Compound & Symmetry & Theory & Result \\
\hline
Rh7Bi & Fm-3m & r2SCAN & Rh–Bi nearest-neighbor distance 2.76 Å; Rh–Rh nearest-neighbor distance 2.76 Å \\
monoclinic Pb$_2$TeSe$_4$S$_2$ & C2 & rVV10 & calculated band gap 0.00 eV \\